- Ra2AcUO6 (Fm-3m, no. 225): r²SCAN+U energy above hull (E_hull) 0.0 meV per atom, crystal density 8.70 g/cm³